Zr3SnO8 (space group P-43m), electrons by HSE06+SOC -> thermoelectric power (TEP) at 300 K with doping of 1e+18 per cubic centimetre -639 μV K⁻¹, thermoelectric power (TEP) at 300 K with doping of 1e+19 per cubic centimetre -442 μV K⁻¹, thermoelectric power (TEP) at 300 K with doping of 1e+20 per cubic centimetre -252 μV K⁻¹, thermoelectric power (TEP) at 300 K with doping of 1e+21 per cubic centimetre -112 μV K⁻¹
C10H18Br2N4S2Sn (space group P-1, No. 2), at 2 GPa by PET-OMat-S+D3(BJ) (machine-learned potential) (remark: without LO-TO splitting) -> highest phonon wavenumber at q = 0 (without LO–TO splitting) 3275 1/cm
Ba5Si8O21 (space group Cc, No. 9), ISPIN = 1 by r2SCAN -> density ρ 3.88 g/cm3, cohesive energy (E_coh) 6.34 eV/atom; vs lab value: Ba5Si8O21 (C2/c): density = 3.93 g/cm³ (Eu-doped)
MoV2S6 (space group P-6m2, No. 187) by sX-LDA -> largest on-site spin moment 1.607 Bohr magnetons
Zn6Pr2Ge3 (space group P-62m, No. 189), V(Zn)^{0} center, Wyckoff site 3g, x = 0.71, y = 0, z = 0.5, zinc-rich environment by r2SCAN -> unrelaxed E_form 0.63 eV
V8Nb3Ti (space group P3m1, No. 156) by r2SCAN -> energy width ΔE of the hyperbolic window 0.00 eV, average interband contribution to Im(ε) in the 800–2500 nm range 54
Ru3Ba2B5 (space group C2, No. 5) by r2SCAN -> Ba 5p electron count per atom (filled states) 5.9, centroid of the occupied Ba 5p PDOS (EF = 0) -13.40 eV, Ru 4d electron count per atom (filled states) 7.2, centroid of the occupied Ru 4d PDOS (EF = 0) -2.97 eV, B 2p electron count per atom (filled states) 2.5, centroid of the occupied B 2p PDOS (EF = 0) -3.89 eV
NaPbSI (space group R3m) by r2SCAN+rVV10 -> atomic volume 29.2 Å³ per atom
Cu2Rh2LaB (space group Cmm2, No. 35) by r2SCAN -> N(EF) 0.41 per eV per atom
ordered Ge0.25Si0.75O2 (space group P3221, No. 154) by HSE06 -> computed band gap 6.97 eV
LiTa2 (space group P21/m, No. 11) by PBEsol (remark: without LO-TO splitting) -> highest phonon wavenumber at q = 0 (without LO–TO splitting) 390 1/cm
IrBiO4 (space group P21/c, No. 14) by r2SCAN -> computed band gap 0.00 eV
Np3InNa4N8 (space group C2/m, No. 12) by r2SCAN -> net μ_spin (SOC) 1.79 μB per formula unit
C6H14AgN4O12 (space group P-1, No. 2), (001) plane strained biaxially by +2%, remaining dimensions unchanged by rVV10 (remark: doubtful: the average over energy may be far from the value at the Fermi level itself, and can even change the other way) -> near-Fermi-level density of states (DOS, window half-width ≈ 0.4 eV) 0.110 states/eV per atom
Y4Ni2In5 (space group P2/m) by r2SCAN -> Y 4d electron count per atom (filled states) 2.2, centroid of the occupied Y 4d PDOS (EF = 0) -2.05 eV, Ni 3d electron count per atom (filled states) 8.9, centroid of the occupied Ni 3d PDOS (EF = 0) -1.87 eV, In 5s electron count per atom (filled states) 1.1, centroid of the occupied In 5s PDOS (EF = 0) -5.61 eV
AlFe6Ge (space group P4/mmm, No. 123) by r2SCAN -> formation energy with respect to competing phases 32 meV atom⁻¹, cohesive energy (E_coh) 4.53 eV/atom, DOS(EF) 0.55 per eV per atom
RuZr3 (space group Immm, No. 71) by r2SCAN -> average net Bader charge per Zr atom 0.72 e, average net Bader charge per Ru atom -2.15 e
Al4Ga3Ba (space group P4/mmm, No. 123) by r2SCAN -> position of the reflectivity dip 530 nm, reflectance at the dip 59 %
GaAs1−xPx (x = 0.125)–AlAs1−xPx (x = 0.3125) heterointerface grown on AlAs0.6875P0.3125(110) by HSE06+SOC -> conduction band offset (AlAs0.6875P0.3125 relative to GaAs0.875P0.125) -0.177 eV, valence band offset (GaAs0.875P0.125 relative to AlAs0.6875P0.3125) 0.691 eV, computed energy gap of GaAs0.875P0.125 1.50 eV, computed energy gap of AlAs0.6875P0.3125 2.01 eV
Zn2CdMg3S6 (space group P3m1, No. 156) by PBEsol (remark: doubtful) -> c-axis phonon thermal conductivity κph at T = 300 K 4.106 W/m-K
ordered In0.2Ga0.2Al0.6P (space group Cm, No. 8), V(P)^{0} center (site 3 of 5), 30-site supercell by r2SCAN -> largest on-site spin moment 0.077 Bohr magnetons
Ag5RuLa6 (space group Cmmm, No. 65) by r2SCAN (remark: metallic, and in good metals electrons carry most of the heat) -> Pugh ratio (K/G) 4.66, compressional wave velocity 3.11 km s⁻¹, sound velocity vT (shear mode) 1.27 km s⁻¹, average sound velocity 1.44 km s⁻¹, ΘD 143 K, amorphous limit of the lattice thermal conductivity 0.35 W/m-K
rock salt CaS (space group Fm-3m, No. 225), for T = 300 K by r2SCAN -> cubic-to-harmonic force ratio in percent at classical thermal displacements 16, percent 4-phonon contribution to τ⁻¹ of heat-carrying phonons 17, Wigner coherence term as a percentage of total κL 0.00
KSbO2 (space group C2/c, No. 15) by DD-RSH-CAM -> computed Eg (DD-RSH-CAM) 3.93 eV